First-principles data

WRu₃ [P6₃/mmc] / Eliashberg theory (on r2SCAN's linear response, with PBEsol's spin-orbit correction) / electronic heat capacity coefficient calculated with r2SCAN, after any correction for spin-orbit interaction 20.18 mJ/(mol K²) / anisotropic Eliashberg Tc (r2SCAN, with any spin-orbit correction) 10.0 K / total EPC strength 0.88 / isotropic Eliashberg Tc 9.4 K / r2SCAN Fermi-surface spread of the superconducting gap Δk, including any spin-orbit correction 41 % / clean-limit λL (r2SCAN, SOC-corrected where applicable) 51 nm
CaIn [Pm-3m], spin-orbit: if heavy / r2SCAN with the coupling to phonons / electronic heat capacity coefficient calculated with r2SCAN, after any correction for spin-orbit interaction 3.11 mJ/(mol K²)
Ti2ZnN [P63/mmc], spin-orbit: if heavy / r2SCAN with the coupling to phonons / electronic heat capacity coefficient calculated with r2SCAN, after any correction for spin-orbit interaction 6.31 mJ/(mol K²)